Computed values

We ran r2SCAN on Lu3Co2Cd (P4/mmm) and found that its net magnetic moment is 0.00 μB/formula unit.

When Ta2FeAl3 (P63/mmc) is calculated with r2SCAN, the net magnetic moment is 0.00 μB/formula unit.

We ran r2SCAN on Ir11Zn6B5 (Pmm2) and found that its net magnetic moment per f.u. is 0.00 μ_B.

When La3O3Se (C2/m) is calculated with r2SCAN (remark: the magnetic order is undecided), the M_tot is 1.00 μB per formula unit.

We ran r2SCAN+rVV10 on Ag2S4O13 (C2) and found that its net moment is 0.00 μB/formula unit.

When Mg2Pd5Si (Pbam) is calculated with r2SCAN, the net magnetic moment per f.u. is 0.00 μ_B.

We ran r2SCAN+rVV10 on Cu3GaTe4 (I-42m) and found that its total magnetic moment per formula unit is 0.00 μB.

We ran r2SCAN+rVV10 on KLaTc2O6 (R-3) and found that its total spin moment per formula unit is 0.00 μB.

We ran PBEsol on Ga3Te (R-3m) and found that its magnetic moment per formula unit is 0.00 μB.

We ran r2SCAN on Ag6AuIn (P-6m2) and found that its net magnetic moment is 0.00 μB per formula unit.

When RbK2NpBr6 (P21/c) is calculated with r2SCAN+U, the net magnetic moment is 4.0 μB/formula unit.

We ran r2SCAN on Ba2CaCu2HgO6 (P4/mmm) and found that its total magnetic moment is 0.00 μB/formula unit.

When KTaO3 (Pm-3m) is calculated with HSE06, the total spin moment per formula unit is 0.00 μB.

When In2ZrBr6 (P4/mnc) is calculated with r2SCAN+rVV10, the magnetic moment is 0.00 μB per formula unit.

We ran r2SCAN+U on Cu2Co3O4 (R-3m) and found that its magnetic moment is 0.00 μB per formula unit.

We ran rSCAN on Ru3Co4Ni (Amm2) (remark: another spin order may be lower) and found that its total spin moment per formula unit is 7.43 μB.

When Co2AlFe (P4/mmm) is calculated with LDA, the total spin moment is 4.59 μB per formula unit.

We ran r2SCAN on Zr2BN (R-3m) and found that its total magnetic moment is 0.00 μB/formula unit.

When BaZrSnO5 (Amm2) is calculated with r2SCAN, the total spin moment is 0.00 μB per formula unit.

We ran r2SCAN on RbCrOsO6 (P312) and found that its total magnetic moment is 0.00 μB per formula unit.

When Ca2CuWO6 (C2/m) is calculated with r2SCAN (remark: another spin order may be lower), the total magnetic moment is 1.0 μB/formula unit.

When Cs24Cr7MoO28 (P1) is calculated with HSE06 (remark: the magnetic order is undecided), the net magnetic moment is 4.00 μB/formula unit.

We ran r2SCAN on NbCoAl2 (P4/mmm) and found that its magnetic moment is 0.00 μB per formula unit.

We ran r2SCAN+rVV10 on Ba11Hf5S23 (P-1) and found that its total spin moment per formula unit is 0.00 μB.